Simulation summary

Compound  Space group  Case  Functional  Remark  E_form (EF at midgap) [eV]
Li2HfF6  P-31m  F vacancy, in the growth that favours it most  r2SCAN with HSE06 band edges  further charges may be stable  -0.68
olivine-type calcium thiosilicate  -  point defect Cl_S, Wyckoff position 8d at (0.17, 0.54, 0.27), chemical potential limit that minimizes the defect formation energy  r2SCAN with HSE06 band edges  -  1.00
ordered Mg0.2Cd0.8Te  I-4m2, #119  point defect Cd_i, growth conditions most conducive to defect formation  r2SCAN+rVV10 with HSE06 band edges  further charges may be stable  1.19
scheelite-type barium tungstate  -  point defect N_O, growth conditions most conducive to defect formation  r2SCAN with HSE06 band edges  -  2.14